Calculations on Ag2GaAlO4 [P-3m1] with a model fitted to full electron-phonon transport (PBEsol, on bands fitted to HSE06's) yield a maximum p-type power factor (direction-averaged, from a model fitted to full matrix elements) of 26 μW/(cm K²).